Formula & Space group & Functional & Mean free path of electrons at 300 K in r2SCAN, with any correction for spin-orbit coupling [nm] & Phonon-limited resistivity at 300 K [μΩ cm] \\
\hline
ScAl3 & R-3m & phonons alone in r2SCAN, at 300 K & 12.4 & 17.20 \\